Computed values

* LiAl₅P₄Te₂ in Pmc2₁: DFT-r2SCAN unit cell volume 556.3 Å³, number of atoms in the cell 24
* RbLiMoO₄ in Cc: r2SCANh unit cell volume 513.0 Å³, number of formula units Z 4
* rutile MnF₂ in P4₂/mnm: SevenNet-0 (machine-learned potential) unit cell volume (Z = 2) 82.72 Å³
* ordered GeSe₀.₈Te₀.₂ in C2/m: DFT-PBEsol unit cell volume 444.6 Å³, number of atoms in the cell 20